{"compound": "CuMnSeS", "space_group": "R3m", "method": "DFT-r2SCAN", "principal EFG component Vzz at the Cu site [×10²¹ V/m²]": -2.56, "quadrupole asymmetry parameter for copper": 0.21, "abs(CQ) for Cu [MHz]": 13.6, "highest-frequency Cu NQR line [MHz]": 6.86, "principal EFG component Vzz at the Mn site [×10²¹ V/m²]": 1.56, "quadrupole asymmetry parameter for manganese": 0.18}
{"compound": "CoIrAl2", "space_group": "P4/mmm", "method": "DFT-r2SCAN", "interband contribution to ε2 at 3 eV": 12, "interband contribution to ε2 at 5 eV": 6.0}
{"compound": "beta-CdP2", "method": "DFT-r2SCAN", "effective LO phonon energy ħω_LO [meV]": 25}
{"compound": "In7GaTe4Se4", "space_group": "Pm", "system": "S substituting for Te (site 1 of 4), 1 in 8", "method": "rVV10", "ΔE_sub [eV]": -0.71}